First-principles data

The (100) surface of SrRuSn3 [I4mm] (4.8 Å film) was studied in r2SCAN+SOC, where its E_vac − E_F equals 3.88 eV.
tetragonal EuRhGe3(100) surface [I4mm, #107] (EuRhGe3 termination above EuRhGe3) was studied in DFT (r2SCAN), where its E_vac − E_F equals 4.02 eV.
cubic CeCr2Al20(110) surface [Fd-3m, #227] (a half layer of CrAl termination above 2 Al) was studied in DFT (r2SCAN), where its E_vac − E_F equals 4.26 eV.
The (001) surface of AgCuSnTe3 [P21/m] (ending in Sn over AgTe2) was studied in r2SCAN+rVV10, where its E_vac − E_F equals 4.59 eV.